With DFT-r2SCAN, we obtain for Hf₂CS MAX phase a conventional cell volume (8 atoms) of 118.8 Å³.

Calculations on Al6 Ca1 Fe4 Si2 (Immm) with DFT-r2SCAN yield a conventional cell volume (Z = 2) of 365.0 Å³.

With SevenNet-0 (machine-learned potential), we obtain for Hf2 Sn1 (P6₃/mmc) a conventional cell volume of 131.2 Å³ and a number of formula units Z of 2.

Calculations on BaNi2P4 (I4/mmm) with PET-OMat-S (machine-learned potential) yield a conventional cell volume (Z = 2) of 249.8 Å³ and a volume per atom of 17.84 Å³.

Calculations on Ca1 Pb1 Pd2 Zr1 (Cmmm) with PET-OMAD-S (machine-learned potential) yield a conventional cell volume (Z = 4) of 412.3 Å³ and a volume per atom of 20.61 Å³.

With r2SCAN+rVV10, we obtain for K1 Rb1 Se1 (F4̄3m) a conventional cell volume (12 atoms) of 478.0 Å³ and a volume per atom of 39.83 Å³.

With DFT-r2SCAN, we obtain for Ga3 Ir4 Sn1 Y2 (P4̄m2) a conventional cell volume of 187.2 Å³ and a number of formula units Z of 1.

Calculations on B2 Co1 Pt1 (I4̄m2) with DFT-PBE yield a conventional cell volume (Z = 4) of 150.4 Å³ and a volume per atom of 9.402 Å³.

With DFT-r2SCAN, we obtain for Rh1 Sn2 (Cmce) a conventional cell volume of 493.4 Å³ and a number of formula units Z of 8.

Calculations on Al1 Ga1 O6 Sc2 (R3) with DFT-PBE yield a conventional cell volume (hexagonal axes) of 316.0 Å³ and a number of formula units Z of 3.

With DFT-r2SCAN, we obtain for In2 Li1 Sr3 (P3̄m1) a conventional cell volume (Z = 2) of 410.8 Å³.

With MACE-MPA-0 (machine-learned potential), we obtain for ordered Cd₀.₄Zn₀.₆Se (I4̄m2) a conventional cell volume (20 atoms) of 523.2 Å³ and a volume per atom of 26.16 Å³.

With DFT-HSE06, we obtain for wurtzite-stannite Cu₂ZnSnS₄ a conventional cell volume of 323.0 Å³, a number of atoms in the cell of 16 and a volume per atom of 20.19 Å³.

Calculations on Sr2ScAuO6 (Fm-3m) with DFT-PBEsol yield a conventional cell volume of 508.6 Å³ and a number of formula units Z of 4.

Calculations on perovskite KZnF₃ with DFT-r2SCAN yield a conventional cell volume (5 atoms) of 66.48 Å³.

With DFT-r2SCAN, we obtain for Ba2 Nb9 O32 Ta5 W1 (P1) a conventional cell volume of 626.2 Å³ and a number of atoms in the cell of 49.